Calculated properties

compound; space group; functional; result
tetragonal Be2Zn2STe3; P-4m2; SCAN; "unit-cell volume 183.9 Å³; number of formula units Z 1"
rhombohedral NbMo2Te5I; R3m; r²SCAN+rVV10; "unit-cell volume (hexagonal axes) 712.8 Å³; number of formula units Z 3"
Ta4NiPt; I422; mBEEF; "unit-cell volume 192.1 Å³; number of atoms in the cell 12; volume per atom 16.01 Å³"
MnCrF4; Cmmm; DFT-PBEsol; "unit-cell volume 150.0 Å³; number of atoms in the cell 12"